VFe₆Ir in P4/mmm / r²SCAN (remark: doubtful) / unit-cell volume (Z = 1): 99.19 Å³
Ag2Te in P63/mmc / PET-OMat-S (machine-learned potential) / conventional cell volume: 139.4 Å³ / number of atoms in the cell: 6 / volume per atom: 23.24 Å³
CaS₃ in Aea2 / PBEsol+D3(BJ) / unit cell volume (Z = 4): 325.1 Å³ / volume per atom: 20.32 Å³
AgAlSiO₄ in I4̄ / r²SCAN / unit-cell volume (Z = 2): 187.7 Å³
Zn₄S₃Se in Pm / r²SCAN / unit-cell volume: 162.6 Å³ / number of formula units Z: 1
GeSbH₄Cl₃ in P1 / HSE06+D3 / cell volume (Z = 1): 166.7 Å³ / volume per atom: 18.52 Å³
CaPb in P4/mmm / PET-OMat-S (machine-learned potential) / conventional cell volume: 60.37 Å³ / number of atoms in the cell: 2
ZrTaN2 in P-3m1 / MACE-MPA-0 (machine-learned potential) / unit cell volume: 46.50 Å³ / number of formula units Z: 1
MgZrGa₆ in P4/mmm / r²SCAN / unit-cell volume (Z = 1): 137.6 Å³
Sc₃Te₂S₂ in C2/m / PET-OMat-S (machine-learned potential) / volume of the unit cell (14 atoms): 333.9 Å³
Lu₂ScAl₉ in P3̄m1 / PET-MAD-S 1.6 (machine-learned potential) / unit-cell volume: 215.8 Å³ / number of formula units Z: 1
ScRhZnGa in F4̄3m / r²SCAN / conventional cell volume (Z = 4): 242.2 Å³ / volume per atom: 15.14 Å³